r2SCAN predicts that Sc2AlSi2 (P4/mbm) has an E_hull of 0.0 meV atom⁻¹, an atomisation energy per atom of 4.94 eV per atom, a DOS at E_F of 0.31 per eV per atom, a bare linear specific-heat coefficient γ_b of 3.60 mJ/(mol K²) and a mass density of 3.32 g/cm³.

r2SCAN gives MgZr2N (R-3m) an E_hull of 62 meV atom⁻¹, an atomisation energy per atom of 5.44 eV per atom, a DOS at E_F of 0.67 per eV per atom, a bare linear specific-heat coefficient γ_b of 6.36 mJ/(mol K²) and a mass density of 5.08 g/cm³.

r2SCAN predicts that ordered Ta₀.₅Nb₂.₅Pt (P4̄m2, no. 115) has an E_hull of 0.0 meV atom⁻¹, an atomisation energy per atom of 6.89 eV per atom, a DOS at E_F of 1.21 per eV per atom, a bare linear specific-heat coefficient γ_b of 11.40 mJ/(mol K²), a mass density of 12.44 g/cm³ and a formation energy per atom including spin-orbit coupling of -0.472 eV per atom.

r2SCAN predicts that Zn₃Ni₂Ba (Cmcm, no. 63) has an E_hull of 0.0 meV atom⁻¹, an atomisation energy per atom of 2.86 eV per atom, a DOS at E_F of 0.52 per eV per atom, a bare linear specific-heat coefficient γ_b of 7.38 mJ/(mol K²) and a mass density of 7.06 g/cm³.

r2SCAN predicts that InPdRh₂Sc₄ (R3̄m, no. 166) has an E_hull of 88 meV atom⁻¹, an atomisation energy per atom of 5.01 eV per atom, a DOS at E_F of 0.54 per eV per atom, a bare linear specific-heat coefficient γ_b of 10.16 mJ/(mol K²) and a mass density of 6.88 g/cm³.

r²SCAN+rVV10 gives Cs2DyPu2S6 (C2/m) (remark: 4f levels left out) an E_hull of 3 meV atom⁻¹, a DOS at E_F of 0.56 per eV per atom, a bare linear specific-heat coefficient γ_b of 14.5 mJ/(mol K²), a mass density of 5.32 g/cm³ and a total moment (4f moments not included) of 9 μB per formula unit.

r2SCAN gives Sc2ZrZn8 (Immm) an E_hull of 64 meV atom⁻¹, an atomisation energy per atom of 2.62 eV per atom, a DOS at E_F of 0.48 per eV per atom, a bare linear specific-heat coefficient γ_b of 12.5 mJ/(mol K²) and a mass density of 6.53 g/cm³.

r2SCAN gives Ca5Au6In (Immm) an E_hull of 60 meV atom⁻¹, an atomisation energy per atom of 3.54 eV per atom, a DOS at E_F of 0.50 per eV per atom, a bare linear specific-heat coefficient γ_b of 14.2 mJ/(mol K²), a mass density of 9.08 g/cm³ and a formation energy per atom including spin-orbit coupling of -0.756 eV per atom.